Calculated properties

## Ca₂HfN₂H (P3̄m1, No. 164)
r2SCAN results
volume of the conventional unit cell: 81.48 Å³
number of formula units Z: 1

## chalcopyrite cadmium germanium diphosphide (I4̄2d, No. 122)
HSE06 results
cell volume V (Z = 4): 359.7 Å³
volume per atom: 22.48 Å³

## germanium (P4₃2₁2, No. 96)
PET-OMat-S (machine-learned potential) results
volume of the conventional unit cell (12 atoms): 260.0 Å³
volume per atom: 21.67 Å³

## SrGe(PO₄)₂ (C2/m, No. 12)
r2SCAN results
volume of the unit cell: 292.8 Å³
number of formula units Z: 2
volume per atom: 12.20 Å³

## Ta3Co2B4 (C2/m)
PBE results
unit cell volume: 376.2 Å³
number of formula units Z: 4

## K2N2F (C2/m)
AM05 results
unit cell volume: 183.9 Å³
number of formula units Z: 2
volume per atom: 18.39 Å³

## SnP₂S₆ (R3, No. 146)
BEEF-vdW results
conventional cell volume (hexagonal axes, 27 atoms): 685.3 Å³

## CaSnTeO6 (P312)
r2SCAN results
unit cell volume (Z = 1): 121.0 Å³